## Si4CSn3 (Pm)
SevenNet-0 (machine-learned potential) results
unit-cell volume: 179.1 Å³
number of formula units Z: 1

## ruthenium monosilicide (No. 62)
HSE06 results
unit-cell volume (8 atoms): 105.7 Å³
volume per atom: 13.21 Å³

## Cu2In2SSe3 (C2)
LDA results
unit-cell volume: 364.0 Å³
number of formula units Z: 2
volume per atom: 22.75 Å³

## AlGaInSc (No. 47)
r²SCAN+SOC results
unit-cell volume: 75.19 Å³
number of formula units Z: 1

## Mg5NiO6 (C2/m)
rigid-ion Morse (force field) results
unit-cell volume (24 atoms): 227.3 Å³
volume per atom: 9.470 Å³

## C2Co3Mg2Ni3 (No. 47)
MACE-MPA-0 (machine-learned potential) results
unit-cell volume (Z = 1): 108.6 Å³
volume per atom: 10.86 Å³

## NbP2Ta (No. 7)
LDA results
unit-cell volume: 122.6 Å³
number of formula units Z: 2
volume per atom: 15.32 Å³

## GeSn (Pmna)
HSE06 results
unit-cell volume: 229.4 Å³
number of formula units Z: 4